Formula & Space group & Functional & Result \\
\hline
CdI2-type VCl2 & P-3m1 & r²SCAN+U+rVV10 & V-site V_zz -0.169 ×10²¹ V/m²; electric field gradient asymmetry η at the vanadium nucleus 0.50; magnitude of the V quadrupole coupling constant 0.212 MHz; maximum vanadium nuclear quadrupole resonance (NQR) frequency 0.044 MHz; Cl-site V_zz -2.04 ×10²¹ V/m²; electric field gradient asymmetry η at the chlorine nucleus 0.26 \\
ScVPd6 & P4/mmm & r²SCAN & Sc-site V_zz 0.30 ×10²¹ V/m²; electric field gradient asymmetry η at the scandium nucleus 0.00; magnitude of the Sc quadrupole coupling constant 1.60 MHz; maximum scandium nuclear quadrupole resonance (NQR) frequency 0.343 MHz; V-site V_zz -1.83 ×10²¹ V/m²; electric field gradient asymmetry η at the vanadium nucleus 0.00 \\
Ba1 Cl8 Na2 Pu1 & P2/m & r²SCAN+U & Na-site V_zz 0.56 ×10²¹ V/m²; electric field gradient asymmetry η at the sodium nucleus 0.46; magnitude of the Na quadrupole coupling constant 1.40 MHz; maximum sodium nuclear quadrupole resonance (NQR) frequency 0.727 MHz; Ba-site V_zz -14.2 ×10²¹ V/m²; electric field gradient asymmetry η at the barium nucleus 0.70 \\
CaLa2Rh2 & P4/mbm & r²SCAN & Ca-site V_zz 2.90 ×10²¹ V/m²; electric field gradient asymmetry η at the calcium nucleus 0.00; magnitude of the Ca quadrupole coupling constant 2.86 MHz; maximum calcium nuclear quadrupole resonance (NQR) frequency 0.612 MHz; La-site V_zz 3.93 ×10²¹ V/m²; electric field gradient asymmetry η at the lanthanum nucleus 0.84 \\
Ga1 Ge1 Y1 & Cc & r²SCAN & Y-site V_zz 1.11 ×10²¹ V/m²; electric field gradient asymmetry η at the yttrium nucleus 0.39; Ga-site V_zz -2.35 ×10²¹ V/m²; electric field gradient asymmetry η at the gallium nucleus 0.41; magnitude of the Ga quadrupole coupling constant 9.72 MHz; maximum gallium nuclear quadrupole resonance (NQR) frequency 5.00 MHz \\
Cd1 Ce2 Cs2 S6 & C2/m & r²SCAN+rVV10 & Cs-site V_zz -13.6 ×10²¹ V/m²; electric field gradient asymmetry η at the cesium nucleus 0.11; magnitude of the Cs quadrupole coupling constant 1.13 MHz; maximum cesium nuclear quadrupole resonance (NQR) frequency 0.241 MHz; Ce-site V_zz 6.31 ×10²¹ V/m²; electric field gradient asymmetry η at the cerium nucleus 0.12 \\
Ru2 Zn1 Zr3 & P4/mmm & r²SCAN & Ru-site V_zz -0.93 ×10²¹ V/m²; electric field gradient asymmetry η at the ruthenium nucleus 0.00; magnitude of the Ru quadrupole coupling constant 10.4 MHz; maximum ruthenium nuclear quadrupole resonance (NQR) frequency 3.12 MHz; Zn-site V_zz 3.13 ×10²¹ V/m²; electric field gradient asymmetry η at the zinc nucleus 0.00 \\
B1 Pd1 Ti1 & Cmcm & r²SCAN & Ti-site V_zz 1.27 ×10²¹ V/m²; electric field gradient asymmetry η at the titanium nucleus 0.15; magnitude of the Ti quadrupole coupling constant 7.60 MHz; maximum titanium nuclear quadrupole resonance (NQR) frequency 1.63 MHz; Pd-site V_zz -9.59 ×10²¹ V/m²; electric field gradient asymmetry η at the palladium nucleus 0.08 \\
Zr2NbPt & P4/mmm & r²SCAN & Zr-site V_zz 3.08 ×10²¹ V/m²; electric field gradient asymmetry η at the zirconium nucleus 0.00; magnitude of the Zr quadrupole coupling constant 13.1 MHz; maximum zirconium nuclear quadrupole resonance (NQR) frequency 3.93 MHz; Nb-site V_zz 8.52 ×10²¹ V/m²; electric field gradient asymmetry η at the niobium nucleus 0.00 \\
Ca1 Ru2 Ta1 & P4/mmm & r²SCAN & Ca-site V_zz -1.57 ×10²¹ V/m²; electric field gradient asymmetry η at the calcium nucleus 0.00; magnitude of the Ca quadrupole coupling constant 1.55 MHz; maximum calcium nuclear quadrupole resonance (NQR) frequency 0.332 MHz; Ta-site V_zz 5.66 ×10²¹ V/m²; electric field gradient asymmetry η at the tantalum nucleus 0.00 \\
N1 Sb3 Sc5 & P6₃/mcm & r²SCAN & Sb-site V_zz 10.9 ×10²¹ V/m²; electric field gradient asymmetry η at the antimony nucleus 0.85; magnitude of the Sb quadrupole coupling constant 143 MHz; maximum antimony nuclear quadrupole resonance (NQR) frequency 38.8 MHz; N-site V_zz -0.82 ×10²¹ V/m²; electric field gradient asymmetry η at the nitrogen nucleus 0.00 \\
Zr5Au4Al & P4/mmm & r²SCAN & Al-site V_zz -2.83 ×10²¹ V/m²; electric field gradient asymmetry η at the aluminum nucleus 0.00; magnitude of the Al quadrupole coupling constant 10.0 MHz; maximum aluminum nuclear quadrupole resonance (NQR) frequency 3.01 MHz \\
CaIrPdGe2 & I-4m2 & r²SCAN & Ca-site V_zz -1.37 ×10²¹ V/m²; electric field gradient asymmetry η at the calcium nucleus 0.00; magnitude of the Ca quadrupole coupling constant 1.35 MHz; maximum calcium nuclear quadrupole resonance (NQR) frequency 0.289 MHz; Pd-site V_zz 2.67 ×10²¹ V/m²; electric field gradient asymmetry η at the palladium nucleus 0.00 \\
Ba4 Ga6 O12 S1 & I4̄3m & r²SCAN & S-site V_zz 0.00 ×10²¹ V/m² \\
Na1 Nb1 Rb2 S4 & P1̄ & r²SCAN+rVV10 & Na-site V_zz -0.40 ×10²¹ V/m²; electric field gradient asymmetry η at the sodium nucleus 0.71; magnitude of the Na quadrupole coupling constant 1.02 MHz; maximum sodium nuclear quadrupole resonance (NQR) frequency 0.548 MHz; Nb-site V_zz 2.44 ×10²¹ V/m²; electric field gradient asymmetry η at the niobium nucleus 0.65 \\
Ga1 Ge2 Pt7 & I4/mmm & r²SCAN & Ga-site V_zz -0.97 ×10²¹ V/m²; electric field gradient asymmetry η at the gallium nucleus 0.00; magnitude of the Ga quadrupole coupling constant 4.03 MHz; maximum gallium nuclear quadrupole resonance (NQR) frequency 2.01 MHz; electric field gradient asymmetry η at the germanium nucleus 0.00 \\